First-principles data

NbMo6Se8 (P1) by GGA-PBEsol => unit-cell volume 300.6 Å³, number of formula units Z 1, volume per atom 20.04 Å³
Cd4Mg3S6Se (R3m) by GGA-PBEsol => unit-cell volume (hexagonal axes, 42 atoms) 1021 Å³
BeGa2Te4 (I-4) by r²SCAN => unit-cell volume 404.4 Å³, number of atoms in the cell 14, volume per atom 28.89 Å³
Ag2Se3 (Fdd2) by r²SCAN => unit-cell volume (40 atoms) 1035 Å³
zinc-blende SnGe by LDA => unit-cell volume 226.3 Å³, number of formula units Z 4, volume per atom 28.29 Å³
Fe2Co2Ni (I4mm) by EAM (force field) => unit-cell volume 113.4 Å³, number of formula units Z 2
CdZnO2 (P3m1) by GGA-PBEsol => unit-cell volume 55.20 Å³, number of formula units Z 1
Be3ZnS3Te (R3m) by PBEsol+U => unit-cell volume (hexagonal axes) 412.2 Å³, number of formula units Z 3, volume per atom 17.17 Å³
CsRbV2As4 (F-43m) by optB88-vdW => unit-cell volume 1184 Å³, number of formula units Z 4
ScTi2Al5 (P4/mmm) by GGA-PBEsol => unit-cell volume (8 atoms) 131.8 Å³
Ni8Cd (I4/mmm) by GGA-PBEsol => unit-cell volume 202.5 Å³, number of formula units Z 2
Ni2InAl (Fm-3m) by r²SCAN => unit-cell volume 215.7 Å³, number of formula units Z 4